First-principles data

Q: What does rVV10 give for In4Se2S [R-3m] (at 1.5 GPa)?
A: The mean atomic volume is 26.0 Å3/atom.

Q: What does r²SCAN give for HfTaMo$_2$C$_4$ [R$\bar{3}$m, rhombohedral]?
A: The mean atomic volume is 11.0 Å3/atom.